Simulation summary

At the PBEsol level, Hg2Cu4SiGeS4Se4 in P1 (ε_biax = -2.4% in the (010) plane) shows a V/N of 20.2 A^3/atom.
At the r2SCAN+U level, CrNa3F6 in P21/c shows a CBM effective mass of 16.00 mₑ.
At the r2SCAN+rVV10 level, AuCsO in I4/mmm shows a c-axis hole mass mh,c of 2.1 mₑ.
At the r2SCAN level, dilute boron at the nitrogen position (B_{N}) in ζ-Mn2N in Pbcn shows a solution energy at the solubility limit of 1.58 eV, a volume change of 0.4 Å³ per solute atom and a magnetic moment m of the solute of 0.1 Bohr magnetons.